{"formula": "B2 Ga2 Ru3", "sg": "Cmmm", "xc": "PBEsol+DMFT", "maximum long-time d-shell magnetic moment in the paramagnetic phase [μ_B]": 0.128, "max. instantaneous d moment [μ_B]": 1.504, "quasiparticle mass renormalisation": 1.159}
{"formula": "ferroelectric barium monoaluminate", "case": "titanium atom occupying an aluminum lattice site (TiAl), site 6c at 0.15 0.33 0.7", "xc": "r2SCAN with HSE06 band edges", "zero-phonon transition energy for hole capture by the q = 0 defect [eV]": 4.91, "reorganisation energy λ for hole capture by a centre of charge 0 [eV]": 1.67, "avg. phonon energy (h⁺ capture at q = 0) [meV]": 66, "lower limit of the Huang-Rhys parameter for hole capture at q = 0": 25.2, "classical barrier for nonradiative hole capture in charge state 0 [eV]": 1.58, "photoluminescence peak energy for radiative recombination of a valence-band hole with the defect in charge state 0 [eV]": 3.24}
{"formula": "Br5 Cl2 Cs3 Sr2", "sg": "I4/mmm", "xc": "r2SCAN+rVV10", "in-plane (ab) hole effective mass [mₑ]": 4.1}
{"formula": "C₁₀H₈Br₄Cu₂S₈", "sg": "P2₁/c", "xc": "r2SCAN+rVV10", "elastic modulus c11 [GPa]": 39.5, "elastic modulus c12 [GPa]": 10.8, "elastic modulus c13 [GPa]": 15.0, "elastic modulus c22 [GPa]": 17.0, "elastic modulus c23 [GPa]": 10.3, "elastic modulus c33 [GPa]": 27.7}
{"formula": "Ca2 O6 Sc1 Ta1", "sg": "R3̄", "xc": "r²SCAN", "minimum optical phonon frequency ω_min at the Γ point (imaginary modes negative) [cm^-1]": -86.88, "⟨ε_∞⟩": 4.285, "long-wavelength index of refraction (isotropic average)": 2.070, "signed birefringence (n_ε − n_ω)": -0.021}
{"formula": "In1 O6 V2", "sg": "C2/m", "case": "+2.25% biaxial strain in the (001) plane, other dimensions held", "xc": "r²SCAN", "mean NN distance [Å]": 1.830, "shortest In–X distance (X in the first shell) [Å]": 2.184, "first-shell In bond distance (max.) [Å]": 2.249}
{"formula": "Al4 S7 Sn1", "sg": "Pc", "xc": "r²SCAN", "1D u_rms(Al) at 0 K [Å]": 0.053, "1D u_rms(Sn) at 0 K [Å]": 0.048, "1D u_rms(S) at 0 K [Å]": 0.055}
{"formula": "TaRuAl", "sg": "Cmcm", "xc": "HISS", "calculated band gap [eV]": 0.0}